{"formula": "WC-type osmium monoboride (OsB)", "xc": "DFT (r2SCAN)", "lowest optical phonon at the zone centre (negative if imaginary) [cm⁻¹]": 568.3, "mean linear thermal expansion coefficient at 300 K [10⁻⁶/K]": 4.370, "thermal expansion coefficient across the c axis at 300 K [10⁻⁶/K]": 4.550, "thermal expansion coefficient along the c axis at 300 K [10⁻⁶/K]": 4.012, "mean Grüneisen parameter at 300 K": 1.674, "heat capacity at constant pressure at 300 K [J/(mol K)]": 37.10}
{"formula": "Ca4InSnP2", "sg": "Amm2", "xc": "r2SCAN+rVV10", "energy above hull [meV/atom]": 142, "cohesive energy [eV/atom]": 3.68, "states at Fermi level [per eV per atom]": 0.26, "unenhanced Sommerfeld coefficient [mJ/(mol K²)]": 4.96, "density [g/cm³]": 3.35, "formation energy with spin-orbit coupling [eV/atom]": -0.927}
{"formula": "Ir2GaAl", "sg": "Fm-3m", "xc": "DFT (r2SCAN)", "energy above hull [meV/atom]": 16, "cohesive energy [eV/atom]": 5.89, "states at Fermi level [per eV per atom]": 0.24, "unenhanced Sommerfeld coefficient [mJ/(mol K²)]": 2.24, "density [g/cm³]": 14.67, "formation energy with spin-orbit coupling [eV/atom]": -0.695}
{"formula": "LaNb2Ge2", "sg": "I4/mmm", "xc": "r2SCAN, harmonic, at constant volume", "harmonic heat capacity at 298 K by r2SCAN [J/(mol K)]": 117.5}
{"formula": "VMnFeCo", "sg": "F-43m", "xc": "DFT (r2SCAN)", "energy above hull [meV/atom]": 19, "cohesive energy [eV/atom]": 4.53, "states at Fermi level [per eV per atom]": 0.30, "unenhanced Sommerfeld coefficient [mJ/(mol K²)]": 2.88, "density [g/cm³]": 7.43}
{"formula": "LiAl3", "sg": "P63/mmc", "xc": "r2SCAN, quasi-harmonic to first order, at constant pressure, with the electrons' part, if any", "heat capacity at constant pressure at 300 K by r2SCAN [J/(mol K)]": 92.4}
{"formula": "TiFePd6", "sg": "P4/mmm", "xc": "DFT (r2SCAN)", "energy above hull [meV/atom]": 1, "cohesive energy [eV/atom]": 4.66, "states at Fermi level [per eV per atom]": 0.37, "unenhanced Sommerfeld coefficient [mJ/(mol K²)]": 7.04, "density [g/cm³]": 10.56}
{"formula": "Ba2Cu3O5", "sg": "Cmmm", "xc": "PBEsol+DMFT", "electronic heat capacity coefficient γ [mJ/(mol K²)]": 11.57}
{"formula": "BaInTeO6", "sg": "P312", "xc": "DFT (r2SCAN)", "energy above hull [meV/atom]": 121, "cohesive energy [eV/atom]": 4.34, "states at Fermi level [per eV per atom]": 0.68, "unenhanced Sommerfeld coefficient [mJ/(mol K²)]": 14.40, "density [g/cm³]": 5.38, "formation energy with spin-orbit coupling [eV/atom]": -1.689}
{"formula": "HfPoS", "sg": "P3m1", "xc": "r2SCAN+rVV10", "energy above hull [meV/atom]": 21, "cohesive energy [eV/atom]": 5.27, "states at Fermi level [per eV per atom]": 0.27, "unenhanced Sommerfeld coefficient [mJ/(mol K²)]": 1.92, "density [g/cm³]": 8.48, "formation energy with spin-orbit coupling [eV/atom]": -1.158}
{"formula": "Cu10Sn3 co-doped with Au (10 of 20 Cu sites) and Zn (3 of 6 Sn sites)", "xc": "DFT (r2SCAN)", "remark": "it fails the test of stability", "volume change on forming from the elements [%]": -2.88, "heat of formation [eV/atom]": -0.0730, "energy above competing phases [eV/atom]": 0.046}
{"formula": "HfZrCrMn3", "sg": "R3m", "xc": "PBEsol+DMFT", "electronic heat capacity coefficient γ [mJ/(mol K²)]": 36.804}
{"formula": "Ba4PtZn3", "sg": "Pmm2", "xc": "r2SCAN, harmonic", "vibrational entropy at 298 K by r2SCAN [J/(mol K)]": 421.6, "highest phonon at Γ without the LO shift by r2SCAN [cm⁻¹]": 148, "most imaginary phonon (negative, or 0 if there is none) by r2SCAN [cm⁻¹]": 0, "lowest optical phonon at Γ (negative if imaginary) by r2SCAN [cm⁻¹]": 29, "mean phonon frequency by r2SCAN [cm⁻¹]": 76, "zero-point energy by r2SCAN [meV per atom]": 14.2}
{"formula": "Co2Ni3Al2", "sg": "C2/m", "case": "(001) facet, 11.2 Å thick", "xc": "PBEsol+DMFT", "electronic heat capacity coefficient γ [mJ/(mol K²)]": 125.23}
{"formula": "Ca2Cu2Si3", "sg": "Cmcm", "xc": "DFT (r2SCAN)", "energy above hull [meV/atom]": 63, "cohesive energy [eV/atom]": 4.14, "states at Fermi level [per eV per atom]": 0.28, "unenhanced Sommerfeld coefficient [mJ/(mol K²)]": 4.62, "density [g/cm³]": 3.87}
{"formula": "ScHfIrPt", "sg": "F-43m", "xc": "DFT (r2SCAN)", "energy above hull [meV/atom]": 100, "cohesive energy [eV/atom]": 6.88, "states at Fermi level [per eV per atom]": 0.65, "unenhanced Sommerfeld coefficient [mJ/(mol K²)]": 6.12, "density [g/cm³]": 14.46, "formation energy with spin-orbit coupling [eV/atom]": -1.070}
{"formula": "TiVB2", "sg": "Amm2", "xc": "r2SCAN, harmonic, at constant volume", "harmonic heat capacity at 298 K by r2SCAN [J/(mol K)]": 67.6}
{"formula": "WTiSi2C4", "sg": "P3m1", "case": "P3m1 order with 10% unlike pairs", "xc": "PBEsol+DMFT", "electronic heat capacity coefficient γ [mJ/(mol K²)]": 5.656}
{"formula": "amorphous 58.7Ta2O5–28.6SiO2–12.7GeO2 (mol%)", "xc": "r2SCAN+rVV10", "remark": "a learned potential made the glass", "vibrational entropy at 300 K [k_B per atom]": 2.31, "zero-point energy [meV/atom]": 77.8}
{"formula": "zinc-blende cobalt mononitride (CoN)", "case": "12 GPa", "xc": "PBEsol+DMFT", "electronic heat capacity coefficient γ [mJ/(mol K²)]": 4.682}
{"formula": "Zr4CoRh", "sg": "P4/mmm", "case": "SL with (m, n) = (1, 1)", "xc": "PBEsol+DMFT", "electronic heat capacity coefficient γ [mJ/(mol K²)]": 19.158}
{"formula": "Ta6S", "sg": "C2/c", "xc": "DFT (r2SCAN)", "vibrational entropy (50 K) [J/(mol K)]": 25.9, "vibrational entropy (100 K) [J/(mol K)]": 86.8, "vibrational entropy (200 K) [J/(mol K)]": 182.0, "vibrational entropy (298 K) [J/(mol K)]": 245.7, "vibrational entropy (600 K) [J/(mol K)]": 364.0, "vibrational entropy (1000 K) [J/(mol K)]": 452.2}
{"formula": "La2Cu4Zn5", "sg": "Fmmm", "xc": "DFT (r2SCAN)", "energy above hull [meV/atom]": 26, "cohesive energy [eV/atom]": 3.08, "states at Fermi level [per eV per atom]": 0.43, "unenhanced Sommerfeld coefficient [mJ/(mol K²)]": 11.1, "density [g/cm³]": 7.38}
{"formula": "MgIr2O4", "sg": "Fd-3m", "xc": "r2SCAN, quasi-harmonic to first order, at constant pressure, with the electrons' part, if any", "heat capacity at constant pressure at 300 K by r2SCAN [J/(mol K)]": 131.6}
{"formula": "La2Pt3Cu", "sg": "Fmmm", "xc": "DFT (r2SCAN)", "energy above hull [meV/atom]": 60, "cohesive energy [eV/atom]": 5.77, "states at Fermi level [per eV per atom]": 0.61, "unenhanced Sommerfeld coefficient [mJ/(mol K²)]": 8.70, "density [g/cm³]": 11.55, "formation energy with spin-orbit coupling [eV/atom]": -0.935}
{"formula": "Rb6AuI3Br2", "sg": "C2/m", "xc": "r2SCAN+rVV10", "isochoric heat capacity (50 K) [J/(mol K)]": 223, "isochoric heat capacity (100 K) [J/(mol K)]": 276, "isochoric heat capacity (200 K) [J/(mol K)]": 293, "isochoric heat capacity (298 K) [J/(mol K)]": 296, "isochoric heat capacity (600 K) [J/(mol K)]": 299, "isochoric heat capacity (1000 K) [J/(mol K)]": 299}
{"formula": "D1a MoNi4", "xc": "PET-OMAD-S (machine-learned potential)", "mean linear thermal expansion coefficient at 300 K [10⁻⁶/K]": 9.406, "mean Grüneisen parameter at 300 K": 1.910, "heat capacity at constant pressure at 300 K [J/(mol K)]": 117.00, "entropy at 298.15 K [J/(mol K)]": 138.95}
{"formula": "fluorite-type cobalt disilicide (CoSi2)", "xc": "DFT (r2SCAN)", "energy above hull [meV/atom]": 0.0, "cohesive energy [eV/atom]": 5.09, "states at Fermi level [per eV per atom]": 0.32, "unenhanced Sommerfeld coefficient [mJ/(mol K²)]": 2.25, "density [g/cm³]": 5.09, "experimental value": "cohesive energy 341.1 kcal/mol (latent heat of sublimation), Sommerfeld coefficient 3.69 mJ/(mol K²) (low-temperature specific heat), density 4.9 g/cm³ (300 K)"}
{"formula": "potassium triselenide (K2Se3)", "sg": "Cmc21", "xc": "r2SCAN+rVV10", "isochoric heat capacity (50 K) [J/(mol K)]": 61.0, "isochoric heat capacity (100 K) [J/(mol K)]": 97.5, "isochoric heat capacity (200 K) [J/(mol K)]": 116.5, "isochoric heat capacity (298 K) [J/(mol K)]": 121.0, "isochoric heat capacity (600 K) [J/(mol K)]": 123.5, "isochoric heat capacity (1000 K) [J/(mol K)]": 124.5}
{"formula": "Mo2Co3Si4", "sg": "Imm2", "case": "(010) facet, 11.6 Å thick", "xc": "PBEsol+DMFT", "electronic heat capacity coefficient γ [mJ/(mol K²)]": 9.000}
{"formula": "Nb2C", "sg": "P-3m1", "xc": "DFT (r2SCAN)", "isochoric heat capacity (50 K) [J/(mol K)]": 7.2, "isochoric heat capacity (100 K) [J/(mol K)]": 26.7, "isochoric heat capacity (200 K) [J/(mol K)]": 48.3, "isochoric heat capacity (298 K) [J/(mol K)]": 58.8, "isochoric heat capacity (600 K) [J/(mol K)]": 69.9, "isochoric heat capacity (1000 K) [J/(mol K)]": 72.9, "experimental value": "Nb2C (β): heat capacity 63.6 J/(mol K) (298.15 K, low-temperature calorimetry)"}
{"formula": "CrIr3", "sg": "Pm-3m", "xc": "PBEsol+DMFT", "electronic heat capacity coefficient γ [mJ/(mol K²)]": 18.040}